Computed values

Q: What does r2SCAN, quasi-harmonic to first order, at constant pressure, with the electrons' part, if any give for LiMn2Te3 [Imm2]?
A: The heat capacity at constant pressure at 300 K (r2SCAN) is 144.6 J/(mol K).

Task: estimate the r2SCAN, quasi-harmonic to first order, at constant pressure, with the electrons' part, if any result for Li₂Rb₂SiO₄ [P1̄, triclinic].
Answer: heat capacity at constant pressure at 300 K (r2SCAN) 171.9 J/(mol K)

Task: estimate the r2SCAN, quasi-harmonic to first order, at constant pressure, with the electrons' part, if any result for AlIr₄Ta₃ [P4/mmm, tetragonal].
Answer: heat capacity at constant pressure at 300 K (r2SCAN) 195.2 J/(mol K)

Q: What does r2SCAN, quasi-harmonic to first order, at constant pressure, with the electrons' part, if any give for TiBaSi₃O₉ [P6̄c2, hexagonal]?
A: The heat capacity at constant pressure at 300 K (r2SCAN) is 231 J/(mol K).

Task: estimate the r2SCAN, quasi-harmonic to first order, at constant pressure, with the electrons' part, if any result for Th3P4-type La₃Se₄.
Answer: heat capacity at constant pressure at 300 K (r2SCAN) 179.2 J/(mol K)

Q: What does r2SCAN, quasi-harmonic to first order, at constant pressure, with the electrons' part, if any give for HgSc₂N [Cmcm, orthorhombic]?
A: The heat capacity at constant pressure at 300 K (r2SCAN) is 89.6 J/(mol K).

Q: What does r2SCAN, quasi-harmonic to first order, at constant pressure, with the electrons' part, if any give for ScV(BO3)2 [R-3]?
A: The heat capacity at constant pressure at 300 K (r2SCAN) is 156 J/(mol K).

Q: What does r2SCAN, quasi-harmonic to first order, at constant pressure, with the electrons' part, if any give for W₂CuLaO₈ [P1̄, triclinic]?
A: The heat capacity at constant pressure at 300 K (r2SCAN) is 229 J/(mol K).

Q: What does r2SCAN, quasi-harmonic to first order, at constant pressure, with the electrons' part, if any give for RhLaP [I4₁md, tetragonal]?
A: The heat capacity at constant pressure at 300 K (r2SCAN) is 72.6 J/(mol K).

Q: What does r2SCAN, quasi-harmonic to first order, at constant pressure, with the electrons' part, if any give for AlZr₆C₄ [Cmcm, orthorhombic]?
A: The heat capacity at constant pressure at 300 K (r2SCAN) is 227 J/(mol K).

Q: What does r2SCAN, quasi-harmonic to first order, at constant pressure, with the electrons' part, if any give for zinc orthosilicate (Zn₂SiO₄) [R3̄, rhombohedral]?
A: The heat capacity at constant pressure at 300 K (r2SCAN) is 123.2 J/(mol K).
In the lab, it shows a heat capacity of 123.3 J/(mol K) (willemite, 298 K).

Q: What does r2SCAN, quasi-harmonic to first order, at constant pressure, with the electrons' part, if any give for ZnCoTiSc [F4̄3m, cubic]?
A: The heat capacity at constant pressure at 300 K (r2SCAN) is 96.0 J/(mol K).

Q: What does r2SCAN, quasi-harmonic to first order, at constant pressure, with the electrons' part, if any give for CoFe₇ [Im3̄m, cubic]?
A: The heat capacity at constant pressure at 300 K (r2SCAN) is 188.0 J/(mol K).

Q: What does r2SCAN, quasi-harmonic to first order, at constant pressure, with the electrons' part, if any give for Er₂O₆S [C2/c, monoclinic]?
A: The heat capacity at constant pressure at 300 K (r2SCAN) is 159.3 J/(mol K).

Task: estimate the r2SCAN, quasi-harmonic to first order, at constant pressure, with the electrons' part, if any result for Ti₃MgN₄ [Pm3̄m, cubic].
Answer: heat capacity at constant pressure at 300 K (r2SCAN) 148.8 J/(mol K)

Task: estimate the r2SCAN+rVV10, quasi-harmonic to first order, at constant pressure, with the electrons' part, if any result for anti-Th3P4-type Bi₃Tb₄.
Answer: heat capacity at constant pressure at 300 K (r2SCAN) 178.5 J/(mol K)

Task: estimate the r2SCAN, quasi-harmonic to first order, at constant pressure, with the electrons' part, if any result for TaScBe₂O₆ [R3̄, rhombohedral].
Answer: heat capacity at constant pressure at 300 K (r2SCAN) 169 J/(mol K)

Task: estimate the r2SCAN, quasi-harmonic to first order, at constant pressure, with the electrons' part, if any result for Al₂RhLi [Cmcm, orthorhombic].
Answer: heat capacity at constant pressure at 300 K (r2SCAN) 87.2 J/(mol K)

Q: What does r2SCAN, quasi-harmonic to first order, at constant pressure, with the electrons' part, if any give for HgPd [P6₃/mmc, hexagonal]?
A: The heat capacity at constant pressure at 300 K (r2SCAN) is 51.8 J/(mol K).

Q: What does r2SCAN, quasi-harmonic to first order, at constant pressure, with the electrons' part, if any give for CaZn2N2 [P-3m1]?
A: The heat capacity at constant pressure at 300 K (r2SCAN) is 106.0 J/(mol K).

Q: What does r2SCAN, quasi-harmonic to first order, at constant pressure, with the electrons' part, if any give for LiBa2Fe2N3 [C2/c]?
A: The heat capacity at constant pressure at 300 K (r2SCAN) is 168.0 J/(mol K).

Q: What does r2SCAN+rVV10, quasi-harmonic to first order, at constant pressure, with the electrons' part, if any give for sphalerite-type cadmium(II) telluride (CdTe)?
A: The heat capacity at constant pressure at 300 K (r2SCAN) is 48.8 J/(mol K).
Experiment gives it a heat capacity of 49.2 J/(mol K) (cubic, 300 K).

Task: estimate the r2SCAN, quasi-harmonic to first order, at constant pressure, with the electrons' part, if any result for Hf6Fe23 [Fm-3m].
Answer: heat capacity at constant pressure at 300 K (r2SCAN) 684 J/(mol K)

Q: What does r2SCAN, quasi-harmonic to first order, at constant pressure, with the electrons' part, if any give for Ta₆Al₂O₁₁ [P3̄m1, trigonal]?
A: The heat capacity at constant pressure at 300 K (r2SCAN) is 355 J/(mol K).